First-principles data

| compound | symmetry | method | result |
|---|---|---|---|
| Y3As2Se | Immm | r²SCAN | minimum over directions of the r2SCAN phonon-limited resistivity ρ at 300 K 16.31 μΩ-cm; r2SCAN electrical resistivity anisotropy ratio (max/min) 1.07; Ziman resistivity ρe-ph at T = 77 K (r²SCAN) 2.40 μΩ-cm; phonon-limited (1/ρ)(dρ/dT) at T = 300 K from r2SCAN 0.365 % per K; electron transport lifetime τtr at 300 K (Drude model, r2SCAN) 15.9 fs; ħω_p (r²SCAN) 4.26 eV |
| Y5Ni2Al3 | Cmcm, orthorhombic | r²SCAN | minimum over directions of the r2SCAN phonon-limited resistivity ρ at 300 K 112.26 μΩ-cm |
| ScCuSi | P-62m, hexagonal | r²SCAN | minimum over directions of the r2SCAN phonon-limited resistivity ρ at 300 K 17.70 μΩ-cm; density × phonon-limited electrical resistivity at 300 K 142.6 μΩ cm g/cm³ |
| DyMg2Rh3 | I4/mmm, tetragonal | r²SCAN | minimum over directions of the r2SCAN phonon-limited resistivity ρ at 300 K 7.61 μΩ-cm; r2SCAN electrical resistivity anisotropy ratio (max/min) 1.77; electron-phonon resistivity at 77 K in the Ziman approximation 1.58 μΩ-cm; phonon-limited (1/ρ)(dρ/dT) at T = 300 K from r2SCAN 0.355 % per K; electron transport lifetime τtr at 300 K (Drude model, r2SCAN) 25.0 fs; ħω_p (r²SCAN) 4.69 eV |